crystal	symmetry	method	result
tetragonal Cu4Sr2SbAs3	P-4m2	DFT-r2SCAN	plasma frequency 4.51 eV; rms Fermi velocity 7.26 ×10⁵ m/s; resistivity times mean free path 19.0 ×10⁻¹⁶ Ω m²; lowest plasma frequency 1.88 eV; highest plasma frequency 5.37 eV; resistivity times mean free path along best axis 13.8 ×10⁻¹⁶ Ω m²
orthorhombic Zn2Ce	Imma	DFT-r2SCAN	plasma frequency 2.66 eV; rms Fermi velocity 2.35 ×10⁵ m/s; resistivity times mean free path 18.2 ×10⁻¹⁶ Ω m²; lowest plasma frequency 2.57 eV; highest plasma frequency 2.71 eV; resistivity times mean free path along best axis 17.4 ×10⁻¹⁶ Ω m²
orthorhombic RuZrB4	Pbam	DFT-r2SCAN	plasma frequency 3.68 eV; rms Fermi velocity 4.55 ×10⁵ m/s; resistivity times mean free path 17.5 ×10⁻¹⁶ Ω m²; lowest plasma frequency 3.28 eV; highest plasma frequency 4.11 eV; resistivity times mean free path along best axis 15.5 ×10⁻¹⁶ Ω m²
orthorhombic ZnCoFeTi	Pmmm	DFT-r2SCAN	plasma frequency 2.11 eV; rms Fermi velocity 2.78 ×10⁵ m/s; resistivity times mean free path 33.8 ×10⁻¹⁶ Ω m²; lowest plasma frequency 1.83 eV; highest plasma frequency 2.29 eV; resistivity times mean free path along best axis 29.3 ×10⁻¹⁶ Ω m²
monoclinic Zn2Zr5	C2/c	DFT-r2SCAN	plasma frequency 1.72 eV; rms Fermi velocity 1.96 ×10⁵ m/s; resistivity times mean free path 35.8 ×10⁻¹⁶ Ω m²; lowest plasma frequency 1.63 eV; highest plasma frequency 1.79 eV; resistivity times mean free path along best axis 34.0 ×10⁻¹⁶ Ω m²
tetragonal AgPtZr	I4mm	DFT-r2SCAN	plasma frequency 4.29 eV; rms Fermi velocity 5.95 ×10⁵ m/s; resistivity times mean free path 16.5 ×10⁻¹⁶ Ω m²; lowest plasma frequency 4.14 eV; highest plasma frequency 4.37 eV; resistivity times mean free path along best axis 16.2 ×10⁻¹⁶ Ω m²
monoclinic SnRh2P	P21/c	DFT-r2SCAN	plasma frequency 1.33 eV; rms Fermi velocity 2.54 ×10⁵ m/s; resistivity times mean free path 87.4 ×10⁻¹⁶ Ω m²; lowest plasma frequency 0.83 eV; highest plasma frequency 1.93 eV; resistivity times mean free path along best axis 50.1 ×10⁻¹⁶ Ω m²
monoclinic Pr2B5	C2/c	DFT-r2SCAN	plasma frequency 1.98 eV; rms Fermi velocity 2.78 ×10⁵ m/s; resistivity times mean free path 38.3 ×10⁻¹⁶ Ω m²; lowest plasma frequency 1.69 eV; highest plasma frequency 2.39 eV; resistivity times mean free path along best axis 27.5 ×10⁻¹⁶ Ω m²
monoclinic Bi2Zr8S	C2/m	DFT-r2SCAN	plasma frequency 2.37 eV; rms Fermi velocity 2.78 ×10⁵ m/s; resistivity times mean free path 26.5 ×10⁻¹⁶ Ω m²; lowest plasma frequency 1.78 eV; highest plasma frequency 2.92 eV; resistivity times mean free path along best axis 19.3 ×10⁻¹⁶ Ω m²
tetragonal Ru3MnSi2	P4/mmm	DFT-r2SCAN	plasma frequency 3.74 eV; rms Fermi velocity 3.86 ×10⁵ m/s; resistivity times mean free path 16.4 ×10⁻¹⁶ Ω m²; lowest plasma frequency 2.42 eV; highest plasma frequency 4.26 eV; resistivity times mean free path along best axis 12.8 ×10⁻¹⁶ Ω m²
tetragonal Os2NpSi2	I4/mmm	DFT-r2SCAN	plasma frequency 3.75 eV; rms Fermi velocity 4.37 ×10⁵ m/s; resistivity times mean free path 16.3 ×10⁻¹⁶ Ω m²; lowest plasma frequency 3.36 eV; highest plasma frequency 4.42 eV; resistivity times mean free path along best axis 12.4 ×10⁻¹⁶ Ω m²
triclinic IrLa3Ca	P-1	DFT-r2SCAN	plasma frequency 1.92 eV; rms Fermi velocity 2.24 ×10⁵ m/s; resistivity times mean free path 32.2 ×10⁻¹⁶ Ω m²; lowest plasma frequency 1.71 eV; highest plasma frequency 2.13 eV; resistivity times mean free path along best axis 27.6 ×10⁻¹⁶ Ω m²
tau-Al3Ni20B6	-	DFT-r2SCAN	plasma frequency 2.91 eV; rms Fermi velocity 2.71 ×10⁵ m/s; resistivity times mean free path 17.0 ×10⁻¹⁶ Ω m²
monoclinic Pd6Si5	P21/m	DFT-r2SCAN	plasma frequency 2.86 eV; rms Fermi velocity 4.91 ×10⁵ m/s; resistivity times mean free path 33.7 ×10⁻¹⁶ Ω m²; lowest plasma frequency 1.78 eV; highest plasma frequency 4.12 eV; resistivity times mean free path along best axis 18.1 ×10⁻¹⁶ Ω m²
Fe5Co	C2/m	DFT-r2SCAN	plasma frequency 5.86 eV; rms Fermi velocity 5.37 ×10⁵ m/s; resistivity times mean free path 9.98 ×10⁻¹⁶ Ω m²; lowest plasma frequency 5.64 eV; highest plasma frequency 6.01 eV; resistivity times mean free path along best axis 8.67 ×10⁻¹⁶ Ω m²
tetragonal GaHfSc2C	P4/mmm	DFT-r2SCAN	plasma frequency 3.27 eV; rms Fermi velocity 4.45 ×10⁵ m/s; resistivity times mean free path 20.5 ×10⁻¹⁶ Ω m²; lowest plasma frequency 3.10 eV; highest plasma frequency 3.59 eV; resistivity times mean free path along best axis 17.1 ×10⁻¹⁶ Ω m²
triclinic CaP15	P-1	r²SCAN+rVV10	plasma frequency 1.24 eV; rms Fermi velocity 1.93 ×10⁵ m/s; resistivity times mean free path 70.4 ×10⁻¹⁶ Ω m²; lowest plasma frequency 0.88 eV; highest plasma frequency 1.62 eV; resistivity times mean free path along best axis 47.5 ×10⁻¹⁶ Ω m²
tetragonal Ga2Pt4Sr	P42/mnm	DFT-r2SCAN	plasma frequency 4.75 eV; rms Fermi velocity 6.42 ×10⁵ m/s; resistivity times mean free path 14.7 ×10⁻¹⁶ Ω m²; lowest plasma frequency 3.46 eV; highest plasma frequency 6.62 eV; resistivity times mean free path along best axis 7.84 ×10⁻¹⁶ Ω m²
orthorhombic InSc4Se6	Cmcm	DFT-r2SCAN	plasma frequency 1.83 eV; rms Fermi velocity 3.35 ×10⁵ m/s; resistivity times mean free path 52.6 ×10⁻¹⁶ Ω m²; lowest plasma frequency 0.61 eV; highest plasma frequency 2.65 eV; resistivity times mean free path along best axis 25.8 ×10⁻¹⁶ Ω m²
hexagonal GaPtZr	P-62c	DFT-r2SCAN	plasma frequency 1.83 eV; rms Fermi velocity 2.45 ×10⁵ m/s; resistivity times mean free path 39.0 ×10⁻¹⁶ Ω m²; lowest plasma frequency 1.10 eV; highest plasma frequency 2.77 eV; resistivity times mean free path along best axis 18.8 ×10⁻¹⁶ Ω m²
ThOs2B2	Fddd	DFT-r2SCAN	plasma frequency 3.39 eV; rms Fermi velocity 5.00 ×10⁵ m/s; resistivity times mean free path 22.4 ×10⁻¹⁶ Ω m²; lowest plasma frequency 2.90 eV; highest plasma frequency 4.18 eV; resistivity times mean free path along best axis 15.2 ×10⁻¹⁶ Ω m²
Mg3HfPd4	I4/mmm	DFT-r2SCAN	plasma frequency 5.80 eV; rms Fermi velocity 6.33 ×10⁵ m/s; resistivity times mean free path 9.80 ×10⁻¹⁶ Ω m²; lowest plasma frequency 5.72 eV; highest plasma frequency 5.97 eV; resistivity times mean free path along best axis 8.90 ×10⁻¹⁶ Ω m²
Sc5Rh4Sn	P4/mmm	DFT-r2SCAN	plasma frequency 3.87 eV; rms Fermi velocity 5.84 ×10⁵ m/s; resistivity times mean free path 20.1 ×10⁻¹⁶ Ω m²; lowest plasma frequency 3.59 eV; highest plasma frequency 4.01 eV; resistivity times mean free path along best axis 19.1 ×10⁻¹⁶ Ω m²
B2 RhSc	-	DFT-r2SCAN	plasma frequency 4.55 eV; rms Fermi velocity 6.99 ×10⁵ m/s; resistivity times mean free path 17.4 ×10⁻¹⁶ Ω m²